Simulation summary

We ran DD-RSH-CAM on a Sb atom occupying a Ge lattice site (Sb_Ge) in Li4GeO4 (space group Cmcm, no. 63) and found that its E(+1/0) - E_VBM is 5.83 eV, its E_CBM - E(+1/0) is 2.83 eV, its E(0/-1) - E_VBM is 6.56 eV and its E_CBM - E(0/-1) is 2.10 eV.
We ran r2SCAN+rVV10 with HSE06 band edges on a Si atom occupying a Ga lattice site (Si_Ga) in GaBi3S6 (space group Cmc21, no. 36) and found that its E(+1/0) - E_VBM is 2.14 eV and its E_CBM - E(+1/0) is 0.00 eV.
When an O interstitial (O_i) in CoAgO2 (space group P63/mmc, no. 194) is calculated with r2SCAN with HSE06 band edges (remark: further charges may be stable), the E(0/-2) - E_VBM is 2.46 eV and the E_CBM - E(0/-2) is 0.29 eV.
We ran HSE06 hybrid DFT on a N atom occupying an O lattice site (N_O) in WCaSr2O6 (space group P21/c, no. 14) (Wyckoff 4e, x = 0.27, y = 0.73, z = 0.45) and found that its E(+3/+2) - E_VBM is 0.94 eV, its E_CBM - E(+3/+2) is 3.68 eV, its E(+2/+1) - E_VBM is 2.03 eV, its E_CBM - E(+2/+1) is 2.60 eV, its E(+1/-1) - E_VBM is 2.06 eV and its E_CBM - E(+1/-1) is 2.56 eV.
When the Sr vacancy (V_Sr) in ordered Sr0.5Ca1.5Ge (space group Pmc21, no. 26) is calculated with r2SCAN with HSE06 band edges (remark: further charges may be stable), the E(+1/-2) - E_VBM is 0.05 eV and the E_CBM - E(+1/-2) is 0.76 eV.
We ran HSE06 hybrid DFT on the N vacancy (V_N) in rock salt AlN and found that its E(+3/+2) - E_VBM is 0.71 eV, its E_CBM - E(+3/+2) is 5.35 eV, its E(+2/+1) - E_VBM is 1.16 eV, its E_CBM - E(+2/+1) is 4.90 eV, its E(+1/0) - E_VBM is 4.76 eV and its E_CBM - E(+1/0) is 1.30 eV.
When V on Zn's site in Y2ZnS4 (space group Pnma) is calculated with r2SCAN with HSE06 band edges (remark: further charges may be stable), the E(+3/+2) - E_VBM is 0.30 eV, the E_CBM - E(+3/+2) is 3.08 eV, the E(+2/+1) - E_VBM is 0.66 eV, the E_CBM - E(+2/+1) is 2.72 eV, the E(+1/0) - E_VBM is 1.98 eV and the E_CBM - E(+1/0) is 1.40 eV.
When Zn vacancy in Cd3ZnS4 (space group P-43m) is calculated with HSE06 hybrid DFT (remark: further charges may be stable), the E(+4/+2) - E_VBM is 0.19 eV, the E_CBM - E(+4/+2) is 2.15 eV, the E(+2/0) - E_VBM is 0.86 eV, the E_CBM - E(+2/0) is 1.47 eV, the E(0/-2) - E_VBM is 1.03 eV and the E_CBM - E(0/-2) is 1.30 eV.